Computed values

We ran r²SCAN+rVV10 on CaB2 (P6/mmm) and found that its cell volume (3 atoms) is 36.36 Å³.

When LaCo₄B₄ (P4₂/n, No. 86) is calculated with DFT-r2SCAN, the cell volume is 192.1 Å³ and the number of formula units Z is 2.

When elpasolite Cs₂NaInBr₆ is calculated with DFT-PBEsol, the cell volume (40 atoms) is 1359 Å³.

When ScCoTeSe (P3m1, No. 156) is calculated with PET-OMat-S (machine-learned potential), the cell volume is 84.11 Å³ and the number of atoms in the cell is 4.

We ran PET-OMat-S (machine-learned potential) on AuIn2 (I4/mcm) (remark: doubtful: it relaxed to a cell whose proportions differ from the given one's by over 8%) and found that its cell volume (12 atoms) is 283.7 Å³ and its volume per atom is 23.64 Å³.

When PtAl₆Si₂ (P6̄2m, No. 189) is calculated with DFT-r2SCAN, the cell volume is 144.6 Å³ and the number of atoms in the cell is 9.

When Pd₇Cu₂ (C2/m, No. 12) is calculated with DFT-r2SCAN, the cell volume (18 atoms) is 256.0 Å³.

When CsRb₃Au₇Sn₂ (R3m, No. 160) is calculated with DFT-r2SCAN, the cell volume (hexagonal axes) is 1201 Å³ and the number of formula units Z is 3.

We ran DFT-PBE on Co (Fm-3m) and found that its cell volume is 43.55 Å³ and its number of atoms in the cell is 4.

When CIN (Pmmn, No. 59) is calculated with PET-OMat-S+D3(BJ) (machine-learned potential), the cell volume is 154.9 Å³, the number of atoms in the cell is 6 and the volume per atom is 25.81 Å³.

We ran PBE+D3(BJ) on Ta₄MoS₈ (P3̄m1, No. 164) and found that its cell volume (Z = 1) is 223.6 Å³.

When Mg₂ScTaO₆ (Pmm2, No. 25) is calculated with SCAN, the cell volume (10 atoms) is 134.9 Å³ and the volume per atom is 13.49 Å³.

We ran PBE+D3(BJ) on VSnS₄ (C2/m, No. 12) and found that its cell volume is 234.1 Å³, its number of formula units Z is 2 and its volume per atom is 19.51 Å³.

When Ti₄Cu₃ (P6/mmm, No. 191) is calculated with DFT-PBEsol, the cell volume is 98.47 Å³ and the number of formula units Z is 1.

We ran DFT-HSE06 on Cd₂GaPN₄ (I4̄, No. 82) and found that its cell volume (16 atoms) is 195.0 Å³ and its volume per atom is 12.19 Å³.

When NiPt (R3̄m, No. 166) is calculated with PET-OMat-S (machine-learned potential), the cell volume (hexagonal axes) is 80.78 Å³, the number of formula units Z is 3 and the volume per atom is 13.46 Å³.